The (010) surface of YSn2 (space group Cmcm) (ending in Y over Sn) was studied in r²SCAN, where its work function φ equals 2.76 eV. Within r²SCAN, Ti2Ir2In (space group P4/mbm, #127) is found to have a shear modulus μ of 64.1 GPa, a tensile modulus of 173 GPa, a Poisson's ratio of 0.35, a density of 11.9 g cm⁻³, a bulk modulus B of 186 GPa and a universal anisotropy index A^U of 0.33. Within HSE06 with spin–orbit coupling, electrons in the conduction band of alpha-quartz-type gallium arsenate is found to have a maximum S²σ/τ at 300 K of 2.7 ×10¹⁰ W/(m K² s), a maximum S²σ/τ at 600 K of 7.5 ×10¹⁰ W/(m K² s) and a maximum S²σ/τ at 900 K of 13 ×10¹⁰ W/(m K² s). Within r²SCAN, Hf3Zr6N (space group Cmc21) is found to have a density of states at the Fermi energy of 0.67 per eV per atom.